First-principles data

Q: What does BEEF-vdW give for Zn2Mo3O8 (P63mc)?
A: The unit cell volume (26 atoms) is 297.7 Å³.

Task: estimate the r2SCAN meta-GGA result for actinium oxide (P3̄m1).
Answer: cell volume (Z = 1) 91.70 Å³

Task: estimate the r2SCAN meta-GGA result for Pt₄Au₅P (Amm2).
Answer: conventional cell volume (Z = 4) 656.8 Å³ and volume per atom 16.42 Å³

Q: What does HSE06 hybrid DFT give for Ta₃AgAu₂Zn₆ (Cmmm)?
A: The conventional cell volume is 383.0 Å³ and the number of atoms in the cell is 24.